DFT results

Task: estimate the DFT-r2SCAN result for YFe2B2 (space group No. 139).
Answer: density of states at the Fermi level 0.33 per eV per atom

Task: estimate the r2SCAN+U+rVV10 shifted to the HSE06 gap result for Cs4MnAs2Cl12 (space group No. 166).
Answer: refractive index n (λ → ∞) 1.93, ε_∞ 3.72, refractive index at a wavelength of 589 nm 2.00, birefringence in the long-wavelength limit 0.004, Δn at 589 nm 0.003 and Abbe coefficient 17